Crystal & Space group & Method & Result \\
\hline
Ba2ZrPbO6 & P4/mmm & LDA & cell volume V 148.9 Å³; number of formula units Z 1 \\
HgI & Cmme & optB86b-vdW & cell volume V (8 atoms) 295.0 Å³ \\
Ru4NiPt3Al8 & I4/mmm & r²SCAN & cell volume V 426.5 Å³; number of formula units Z 2 \\
IrRhZnAl & F-43m & r²SCAN & cell volume V 213.2 Å³; number of formula units Z 4 \\
face-centered cubic Co & - & SevenNet-l3i5 (machine-learned potential) & cell volume V (4 atoms) 43.76 Å³ \\
Cd3Al3Bi3SeS2 & Cm & r²SCAN & cell volume V (Z = 2) 701.7 Å³; volume per atom 29.24 Å³ \\
EuNiSnGe2 & I4mm & GGA-PBEsol & cell volume V 196.9 Å³; number of formula units Z 2 \\
Al3Ga5N8 & Pmm2 & LDA & cell volume V (16 atoms) 166.2 Å³ \\